{"formula": "tetragonal Ni2TaIn", "sg": "No. 123", "xc": "r2SCAN", "energy above hull [meV/atom]": 85, "cohesive energy [eV/atom]": 5.10, "states at Fermi level [per eV per atom]": 0.44, "unenhanced Sommerfeld coefficient [mJ/(mol K²)]": 4.12, "density [g/cm³]": 11.45, "formation energy with spin-orbit coupling [eV/atom]": -0.189}
{"formula": "tetragonal Fe5Al4Si", "sg": "No. 123", "case": "+3% biaxial strain in the (110) plane, other dimensions held", "xc": "PBEsol+DMFT", "electronic heat capacity coefficient γ [mJ/(mol K²)]": 53.93}
{"formula": "BeSeO3·H2O", "sg": "P212121", "xc": "r2SCAN", "isochoric heat capacity (50 K) [J/(mol K)]": 18.4, "isochoric heat capacity (100 K) [J/(mol K)]": 44.0, "isochoric heat capacity (200 K) [J/(mol K)]": 83.2, "isochoric heat capacity (298 K) [J/(mol K)]": 112.8, "isochoric heat capacity (600 K) [J/(mol K)]": 155.2, "isochoric heat capacity (1000 K) [J/(mol K)]": 174.4}
{"formula": "Nb2VMo5", "sg": "I4/mmm", "xc": "r2SCAN", "energy above hull [meV/atom]": 35, "cohesive energy [eV/atom]": 5.80, "states at Fermi level [per eV per atom]": 0.51, "unenhanced Sommerfeld coefficient [mJ/(mol K²)]": 9.52, "density [g/cm³]": 9.40}
{"formula": "monoclinic Si3GeO8", "sg": "No. 5", "xc": "PBEsol", "mean linear thermal expansion coefficient at 300 K [10⁻⁶/K]": 22.72, "mean Grüneisen parameter at 300 K": 0.546, "heat capacity at constant pressure at 300 K [J/(mol K)]": 191.5, "entropy at 298.15 K [J/(mol K)]": 201.4}
{"formula": "monoclinic V3WMo", "sg": "No. 12", "xc": "r2SCAN", "energy above hull [meV/atom]": 10, "cohesive energy [eV/atom]": 5.61, "states at Fermi level [per eV per atom]": 1.01, "unenhanced Sommerfeld coefficient [mJ/(mol K²)]": 11.95, "density [g/cm³]": 10.14, "formation energy with spin-orbit coupling [eV/atom]": -0.082}
{"formula": "BaNiSe3", "sg": "P63/mmc", "xc": "PBEsol+DMFT", "electronic heat capacity coefficient γ [mJ/(mol K²)]": 10.115}
{"formula": "monoclinic In2Mo2O9", "sg": "No. 11", "xc": "PET-MAD, harmonic, at constant volume, on a structure that the potential relaxed and DFT didn't", "harmonic heat capacity at 298 K by a learned potential [J/(mol K)]": 243}
{"formula": "monoclinic La6CoRu2", "sg": "No. 14", "xc": "r2SCAN", "energy above hull [meV/atom]": 78, "cohesive energy [eV/atom]": 4.71, "states at Fermi level [per eV per atom]": 0.79, "unenhanced Sommerfeld coefficient [mJ/(mol K²)]": 16.74, "density [g/cm³]": 6.87}
{"formula": "tetragonal Ti4Al", "sg": "No. 139", "xc": "PBEsol+DMFT", "electronic heat capacity coefficient γ [mJ/(mol K²)]": 19.500}
{"formula": "DyOs2Si2", "sg": "I4/mmm", "xc": "r2SCAN", "remark": "4f levels left out", "energy above hull [meV/atom]": 0.0, "states at Fermi level [per eV per atom]": 0.51, "unenhanced Sommerfeld coefficient [mJ/(mol K²)]": 5.95, "density [g/cm³]": 11.99, "formation energy with spin-orbit coupling [eV/atom]": -0.795}
{"formula": "tetragonal ThFeAsN", "sg": "No. 129", "xc": "r2SCAN", "isochoric heat capacity (50 K) [J/(mol K)]": 25.2, "isochoric heat capacity (100 K) [J/(mol K)]": 52.4, "isochoric heat capacity (200 K) [J/(mol K)]": 77.2, "isochoric heat capacity (298 K) [J/(mol K)]": 87.2, "isochoric heat capacity (600 K) [J/(mol K)]": 96.0, "isochoric heat capacity (1000 K) [J/(mol K)]": 98.4}
{"formula": "tetragonal W2CoPt", "sg": "No. 139", "xc": "PBEsol+DMFT", "electronic heat capacity coefficient γ [mJ/(mol K²)]": 9.976}
{"formula": "cubic TiAu2Al", "sg": "No. 225", "xc": "PET-OMAD-S (machine-learned potential)", "lowest optical phonon at the zone centre (negative if imaginary) [cm⁻¹]": 78.53, "mean linear thermal expansion coefficient at 300 K [10⁻⁶/K]": 14.70, "mean Grüneisen parameter at 300 K": 2.581, "heat capacity at constant pressure at 300 K [J/(mol K)]": 98.40, "entropy at 298.15 K [J/(mol K)]": 171.44}
{"formula": "Si-H glass (24 at.% H, balance Si, density 2.129 g/cm³)", "xc": "r2SCAN+rVV10", "remark": "a learned potential made the glass", "vibrational entropy at 300 K [k_B per atom]": 2.08, "zero-point energy [meV/atom]": 94.2}
{"formula": "orthorhombic Ni2AuZn", "sg": "No. 59", "case": "(100) face, 8.5 Å film", "xc": "PBEsol+DMFT", "remark": "doubtful: the cells may differ in a second way, such as a distortion that only some of them made, so their differences needn't come from the stated change", "electronic heat capacity coefficient γ [mJ/(mol K²)]": 20.152}
{"formula": "MgAg2Au6", "sg": "C2/m", "xc": "r2SCAN", "energy above hull [meV/atom]": 67, "cohesive energy [eV/atom]": 3.26, "states at Fermi level [per eV per atom]": 0.28, "unenhanced Sommerfeld coefficient [mJ/(mol K²)]": 5.94, "density [g/cm³]": 14.67, "formation energy with spin-orbit coupling [eV/atom]": -0.159}
{"formula": "hexagonal Sc3NiPd2Sn3", "sg": "No. 189", "xc": "r2SCAN", "energy above hull [meV/atom]": 0.0, "cohesive energy [eV/atom]": 4.68, "states at Fermi level [per eV per atom]": 0.26, "unenhanced Sommerfeld coefficient [mJ/(mol K²)]": 5.40, "density [g/cm³]": 7.53, "formation energy with spin-orbit coupling [eV/atom]": -0.824}
{"formula": "hexagonal AcBr3", "sg": "No. 176", "xc": "r2SCAN+rVV10", "vibrational entropy (50 K) [J/(mol K)]": 30.8, "vibrational entropy (100 K) [J/(mol K)]": 79.2, "vibrational entropy (200 K) [J/(mol K)]": 141.6, "vibrational entropy (298 K) [J/(mol K)]": 180.0, "vibrational entropy (600 K) [J/(mol K)]": 249.2, "vibrational entropy (1000 K) [J/(mol K)]": 300.0}
{"formula": "tetragonal GdZnAsO", "sg": "No. 129", "xc": "r2SCAN", "vibrational entropy (50 K) [J/(mol K)]": 14.8, "vibrational entropy (100 K) [J/(mol K)]": 44.4, "vibrational entropy (200 K) [J/(mol K)]": 93.2, "vibrational entropy (298 K) [J/(mol K)]": 127.6, "vibrational entropy (600 K) [J/(mol K)]": 193.2, "vibrational entropy (1000 K) [J/(mol K)]": 243.2}
{"formula": "RuBiO3", "sg": "Pm-3m", "xc": "PBEsol+DMFT", "electronic heat capacity coefficient γ [mJ/(mol K²)]": 16.450}
{"formula": "Al-doped AgIn2 (Al on 2/16 In sites)", "xc": "r2SCAN", "volume change on forming from the elements [%]": -2.78, "heat of formation [eV/atom]": -0.0118, "energy above competing phases [eV/atom]": 0.029}
{"formula": "TaTiW2", "sg": "Fm-3m", "xc": "r2SCAN", "lowest optical phonon at the zone centre (negative if imaginary) [cm⁻¹]": 135.9, "mean linear thermal expansion coefficient at 300 K [10⁻⁶/K]": 6.307, "mean Grüneisen parameter at 300 K": 1.737, "heat capacity at constant pressure at 300 K [J/(mol K)]": 98.72, "entropy at 298.15 K [J/(mol K)]": 141.08}
{"formula": "Sr7Mg2Cd14SnAs16", "sg": "P-3m1", "case": "element: Sn", "xc": "a learned potential, harmonic, on a structure that the potential relaxed and DFT didn't", "ratio of the lowest phonon gap's upper edge to its lower (1 if there is no gap) by a learned potential": 1.14, "zero-point energy by a learned potential [meV per atom]": 23.6, "vibrational entropy at 298 K by a learned potential [J/(mol K)]": 1616, "mean frequency of Sn's vibrations by a learned potential [cm⁻¹]": 57, "root-mean-square displacement of Sn along one axis at 298 K by a learned potential [Å]": 0.178}